We ran DFT-PBEsol on tetragonal In3BiTe4 [I4/mmm] and found that its mean atomic volume is 30.6 A^3/atom.